DFT results

Task: estimate the r²SCAN+U result for orthorhombic nickel(II) molybdate (NiMoO4) in Cmcm.
Answer: formation energy relative to the convex hull 11 meV/atom and density 4.77 g/cm³

Task: estimate the r²SCAN+rVV10 result for monoclinic C6H7Cl2N in P21/c.
Answer: 2p orbital population per C atom (occupied states) 2.7, mean energy of the filled carbon 2p states measured from the valence band edge -4.93 eV, 1s orbital population per H atom (occupied states) 0.6, mean energy of the filled hydrogen 1s states measured from the valence band edge -5.71 eV, 2p orbital population per N atom (occupied states) 3.5 and mean energy of the filled nitrogen 2p states measured from the valence band edge -6.56 eV

Task: estimate the HSE06+SOC result for holes in alpha-KNO3 in Pnma (remark: The holes are so heavy that they may hop rather than move in bands, which the calculation assumes).
Answer: absolute Seebeck coefficient S(T = 900 K) at doping level N = 1e+18 cm⁻³ 845 μV/K, absolute Seebeck coefficient S(T = 900 K) at doping level N = 1e+19 cm⁻³ 646 μV/K, absolute Seebeck coefficient S(T = 900 K) at doping level N = 1e+20 cm⁻³ 448 μV/K and absolute Seebeck coefficient S(T = 900 K) at doping level N = 1e+21 cm⁻³ 248 μV/K

Q: What does r²SCAN+rVV10 with HSE06 band edges give for substitutional Sn on the Sb site in orthorhombic antimony(III) sulfide (Wyckoff position 4c at (0.35, 0.25, 0.96)) (remark: further charges may be stable)?
A: The no-phonon line energy for electron trapping by the defect in charge state 0 is 1.27 eV, the relaxation energy for electron capture in charge state 0 is 0.48 eV, the average vibrational quantum for electron capture by a centre of charge 0 is 24 meV, the lower-bound estimate of the Huang–Rhys parameter S for electron trapping in charge state 0 is 19.8, the classical energy barrier to non-radiative electron capture by the defect in charge state 0 is 0.33 eV and the luminescence peak if a centre of charge 0 captures an electron radiatively is 0.79 eV.

Task: estimate the r²SCAN result for tetragonal Pt2SbSc5 in I4/mcm (nonmagnetic calculation).
Answer: ΔE_f -1.04 eV/atom

Task: estimate the PET-MAD-S 1.6+D3(BJ) (machine-learned potential) result for triclinic C12H4P2Se2 in P-1 (at 2 GPa).
Answer: average volume per atom 12.3 Å^3/atom

Task: estimate the r²SCAN result for Na3Ca3InP4 in P63mc (at 300 K).
Answer: median mean free path of heat-carrying phonons 20 nm, median group velocity of heat-carrying phonons 2.5 km/s and median τ_ph (heat carriers) 7.4 ps

Q: What does OFR2 give for cubic Au2MnSn in Fm-3m?
A: The ΔE_f is -0.03 eV/atom.

Q: What does r²SCAN give for monoclinic mercury(II) orthoarsenate (Hg3(AsO4)2) in P21/c?
A: The 2p orbital population per O atom (occupied states) is 5.0 and the mean energy of the filled oxygen 2p states measured from the valence band edge is -2.65 eV.

Task: estimate the r²SCAN result for Ba3Ca5Cd2 in P1.
Answer: average DOS within approximately ±0.4 eV of the Fermi level 1.082 states/eV per atom, highest Gamma-point phonon wavenumber of the calculated cell 144.4 cm⁻¹ and mixing energy relative to Ca4Cd and Ba4Cd in the I4/m structure 33.07 meV/atom

Q: What does r²SCAN give for the (010) surface of La2Pt3Ge in Pmm2 (ending in LaPtGe over LaPt2 and, on the other side, ending in LaPt2 over LaPtGe)?
A: The average surface energy is 1.24 J/m^2 and the directionally averaged mean tensile surface stress f is 1.3 N/m.

Task: estimate the DFT-LDA result for tetragonal CdLaY4 in P4/mmm.
Answer: computed band gap E_g 0.00 eV

Q: What does r²SCAN give for tetragonal MoS4Sr in I41/amd ((001) in-plane biaxial strain of +4.5%, no out-of-plane cell relaxation)?
A: The CBM effective mass is 0.69 mₑ.

Q: What does r²SCAN+U give for tetragonal AmFe2O5Ra in P4/nmm?
A: The magnitude of m_s(Am) with SOC is 5.35 μB and the total m_s (with SOC) is 1.00 μB per formula unit.

Task: estimate the the study of doping limits (r²SCAN+rVV10, against HSE06's band edges) result for La2CuInS5 in Cmc21.
Answer: Fermi-level limit for hole doping, measured upward from the top of the valence band 0.01 eV and n-type Fermi-level pinning position below the conduction band edge -0.01 eV

Q: What does BLYP+D3 give for neutral antisite Zn on the Si sublattice in tetragonal N4SiSnZn2 in I-4 (40 atoms/cell) (remark: doubtful: the moment doesn't fit the electron count, so bands are partly filled on this k-mesh)?
A: The total magnetic moment per cell is 1.293 μB and the largest on-site spin moment is 0.155 μB.

Task: estimate the r²SCAN result for orthorhombic Mg5S2Se3 in Imm2.
Answer: minimum optical phonon frequency ω_min at the Γ point (imaginary modes negative) 56.28 cm⁻¹

Task: estimate the r²SCAN result for hexagonal Au2Ba2PSn in P-6m2.
Answer: bulk modulus B_0 54 GPa

Q: What does r²SCANh give for Zn2In2S5 in R3m (on the r2SCAN+rVV10 structure)?
A: The computed band gap E_g is 0.88 eV.
Experimentally, it has a band gap of 2.65 eV (IIIa, 77 K, direct, E perpendicular to c, reflection).

Q: What does r²SCAN+SOC give for electrons in the conduction band of monoclinic As2O9Zr2 in C2/m?
A: The largest ratio of power factor to scattering time at 300 K is 17 ×10¹⁰ W/(m K² s), the largest ratio of power factor to scattering time at 600 K is 26 ×10¹⁰ W/(m K² s) and the largest ratio of power factor to scattering time at 900 K is 27 ×10¹⁰ W/(m K² s).

Q: What does r²SCAN give for tetragonal BaGaPt2Zn in I-4m2?
A: The 5p orbital population per Ba atom (occupied states) is 6.0, the centroid of the occupied Ba 5p PDOS (E_F = 0) is -13.28 eV, the 5d orbital population per Pt atom (occupied states) is 9.2, the centroid of the occupied Pt 5d PDOS (E_F = 0) is -3.17 eV, the 3d orbital population per Zn atom (occupied states) is 10 and the centroid of the occupied Zn 3d PDOS (E_F = 0) is -7.33 eV.

Task: estimate the r²SCAN+rVV10 result for orthorhombic Ce2CuRbS4 in Cmcm.
Answer: average volume per atom 25.4 Å^3/atom

Q: What does HISS give for orthorhombic Al7Co5 in Amm2?
A: The computed band gap E_g is 0.00 eV.

Q: What does r²SCAN+rVV10 give for orthorhombic AuK2S4Ta in Fddd?
A: The average QTAIM charge of K is 0.84 e, the average QTAIM charge of Au is 0.02 e, the average QTAIM charge of Ta is 1.98 e and the average QTAIM charge of S is -0.92 e.